Computed values

Task: estimate the DFT-LDA result for ScPt2Ga (P4/mmm).
Answer: cell volume V 62.21 Å³ and number of formula units Z 1

Task: estimate the WC result for Ba3CaZn2N2Sb2 (Pm).
Answer: unit cell volume 264.7 Å³ and number of formula units Z 1

Q: What does PBEsol+D3 give for Al2SeS (P63mc)?
A: The unit cell volume is 181.8 Å³ and the number of atoms in the cell is 8.

Task: estimate the HSE06 hybrid DFT result for Ti2O3(SO4) (F222).
Answer: cell volume V (Z = 8) 1422 Å³

Q: What does r2SCAN meta-GGA give for LuTi2Ga4 (I4/mmm)?
A: The unit cell volume (Z = 2) is 241.5 Å³.

Task: estimate the DFT (PBEsol) result for HgIn7 (Fm-3m).
Answer: cell volume V (Z = 4) 803.7 Å³

Q: What does PET-OMat-S (machine-learned potential) give for Hf3ZrTi4Pd4 (I4mm)?
A: The cell volume is 430.8 Å³, the number of formula units Z is 2 and the volume per atom is 17.95 Å³.

Task: estimate the r2SCAN+rVV10 result for CuC10N3H9Cl2 (C2).
Answer: unit-cell volume 534.5 Å³ and number of atoms in the cell 50